Q: What does DFT-PBEsol give for hexagonal W₂NbC₃ (space group P-6m2)?
A: The elastic stiffness coefficient c33 is 893.0 GPa, the elastic stiffness coefficient c44 is 215.8 GPa, the isotropically averaged Drude plasma energy is 3.990 eV, the ω_p (basal plane) is 4.613 eV, the c-axis Drude plasma frequency is 2.282 eV and the ρ_0λ averaged over transport directions is 14.18 10⁻¹⁶ Ω m².

Task: estimate the DFT-PBEsol result for alpha-AlF₃ (space group R-3c).
Answer: elastic stiffness coefficient c33 169.2 GPa, elastic stiffness coefficient c44 73.99 GPa, Poisson's ratio (Hill) -0.008, polycrystalline longitudinal elastic wave velocity v_l 6.265 km s⁻¹, speed of sound (shear waves, polycrystal) 4.448 km s⁻¹ and elastic-constant Debye temperature T_D 644.5 K

Task: estimate the DFT-PBEsol result for Ta2WRu (space group P4/mmm).
Answer: elastic stiffness coefficient c33 452.5 GPa, elastic stiffness coefficient c44 97.78 GPa, isotropically averaged Drude plasma energy 4.257 eV, ω_p (basal plane) 4.356 eV, c-axis Drude plasma frequency 4.051 eV and ρ_0λ averaged over transport directions 15.86 10⁻¹⁶ Ω m²

Q: What does DFT (r2SCAN) give for rhombohedral ordered SnS₁.₂₅Te₀.₇₅ (space group R3m)?
A: The elastic stiffness coefficient c33 is 66.25 GPa, the elastic stiffness coefficient c44 is 16.85 GPa, the maximum zone-centre vibrational frequency of the computational cell is 302.9 1/cm, the Poisson's ratio (Hill) is 0.289, the polycrystalline longitudinal elastic wave velocity v_l is 3.470 km s⁻¹ and the speed of sound (shear waves, polycrystal) is 1.890 km s⁻¹.

Task: estimate the DFT-PBEsol result for tetragonal BaPd₂P₂ (space group I4/mmm).
Answer: elastic stiffness coefficient c33 169.4 GPa, elastic stiffness coefficient c44 64.83 GPa, Poisson's ratio (Hill) 0.296, polycrystalline longitudinal elastic wave velocity v_l 4.874 km s⁻¹, speed of sound (shear waves, polycrystal) 2.625 km s⁻¹ and elastic-constant Debye temperature T_D 331.0 K

Q: What does DFT-PBEsol give for tetragonal ordered Sc₀.₅Al₀.₅N (space group P-4m2)?
A: The elastic stiffness coefficient c33 is 226.5 GPa, the elastic stiffness coefficient c44 is 70.26 GPa, the Poisson's ratio (Hill) is 0.346, the polycrystalline longitudinal elastic wave velocity v_l is 8.547 km s⁻¹, the speed of sound (shear waves, polycrystal) is 4.147 km s⁻¹ and the elastic-constant Debye temperature T_D is 601.4 K.

Q: What does DFT-PBEsol give for MgCd2Te3 (space group P3m1)?
A: The elastic stiffness coefficient c33 is 63.51 GPa, the elastic stiffness coefficient c44 is 11.44 GPa, the Poisson's ratio (Hill) is 0.350, the polycrystalline longitudinal elastic wave velocity v_l is 3.340 km s⁻¹, the speed of sound (shear waves, polycrystal) is 1.604 km s⁻¹ and the elastic-constant Debye temperature T_D is 165.8 K.

As measured, HfB2 (P6/mmm) at ambient pressure has a Poisson's ratio of 0.12 (298 K) and a Debye temperature of 499 K (calorimetric, low-temperature heat capacity).
Task: estimate the DFT-PBEsol result for AlB2-type HfB2 (space group P6/mmm) (at 10 GPa).
Answer: elastic stiffness coefficient c33 534.3 GPa, elastic stiffness coefficient c44 307.8 GPa, Poisson's ratio (Hill) 0.148, polycrystalline longitudinal elastic wave velocity v_l 7.571 km s⁻¹, speed of sound (shear waves, polycrystal) 4.867 km s⁻¹ and elastic-constant Debye temperature T_D 753.5 K